Calculated properties

- RhAu<sub>5</sub>Zn<sub>6</sub> in Immm: r²SCAN Re(ε) at 633 nm -12, imaginary part of the dielectric function at 633 nm 9.5
- WGa12Al6 in R-3: r²SCAN Re(ε) at 633 nm -17, imaginary part of the dielectric function at 633 nm 35
- MgHf<sub>5</sub>Rh<sub>6</sub> in Immm: r²SCAN Re(ε) at 633 nm -1.4, imaginary part of the dielectric function at 633 nm 11
- La<sub>2</sub>InAl in Imm2: r²SCAN Re(ε) at 633 nm -4.5, imaginary part of the dielectric function at 633 nm 26
- Ca<sub>2</sub>Ir<sub>3</sub>PdSn<sub>4</sub> in P-4m2: r²SCAN Re(ε) at 633 nm -7.6, imaginary part of the dielectric function at 633 nm 10
- Zr<sub>7</sub>Co<sub>2</sub>Au<sub>2</sub> in Imm2: r²SCAN Re(ε) at 633 nm -2.8, imaginary part of the dielectric function at 633 nm 20
- Sc<sub>2</sub>CoRh in P4/mmm: r²SCAN Re(ε) at 633 nm -0.99, imaginary part of the dielectric function at 633 nm 16
- Ru5Rh3 in Pmm2: r²SCAN Re(ε) at 633 nm -11, imaginary part of the dielectric function at 633 nm 50
- Sr<sub>2</sub>Ni<sub>5</sub>Ge<sub>4</sub> in Fmmm: r²SCAN Re(ε) at 633 nm -0.12, imaginary part of the dielectric function at 633 nm 13
- La<sub>4</sub>PdGe in Pmmn: r²SCAN Re(ε) at 633 nm -1.8, imaginary part of the dielectric function at 633 nm 20
- Ca<sub>2</sub>ScHfP<sub>4</sub> in P2/m: r²SCAN Re(ε) at 633 nm 4.0, imaginary part of the dielectric function at 633 nm 10
- ScHf<sub>2</sub>Zn<sub>3</sub> in P4/mmm: r²SCAN Re(ε) at 633 nm 3.7, imaginary part of the dielectric function at 633 nm 23
- SrRuGa<sub>6</sub> in P4/mmm: r²SCAN Re(ε) at 633 nm -8.4, imaginary part of the dielectric function at 633 nm 15
- TmNi3Ga2 in P6/mmm, no. 191: r²SCAN Re(ε) at 633 nm -7.9, imaginary part of the dielectric function at 633 nm 22
- Ba<sub>2</sub>Pd<sub>2</sub>Zn in Immm: r²SCAN Re(ε) at 633 nm -0.88, imaginary part of the dielectric function at 633 nm 11
- Mg<sub>7</sub>IrPt<sub>2</sub> in P3m1: r²SCAN Re(ε) at 633 nm -12, imaginary part of the dielectric function at 633 nm 18
- WMoCo<sub>2</sub>P<sub>4</sub> in P-6m2: r²SCAN Re(ε) at 633 nm 4.9, imaginary part of the dielectric function at 633 nm 20
- LaRh<sub>2</sub>Al<sub>2</sub> in I4/mmm: r²SCAN Re(ε) at 633 nm -3.6, imaginary part of the dielectric function at 633 nm 18
- La<sub>2</sub>Pd<sub>5</sub>Sn in I4mm: r²SCAN Re(ε) at 633 nm -1.1, imaginary part of the dielectric function at 633 nm 17
- CrCo<sub>7</sub> in P-6m2: r²SCAN Re(ε) at 633 nm -6.8, imaginary part of the dielectric function at 633 nm 43
- YSc<sub>2</sub>AlO in P4/mmm: r²SCAN Re(ε) at 633 nm 2.8, imaginary part of the dielectric function at 633 nm 26
- La3Ga3Si2 in Cmcm: r²SCAN Re(ε) at 633 nm 2.7, imaginary part of the dielectric function at 633 nm 19
- HfZrNi<sub>4</sub>Ga<sub>2</sub> in P-6m2: r²SCAN Re(ε) at 633 nm 4.7, imaginary part of the dielectric function at 633 nm 12
- SrScPt2Cu in I-4m2: r²SCAN Re(ε) at 633 nm -0.66, imaginary part of the dielectric function at 633 nm 14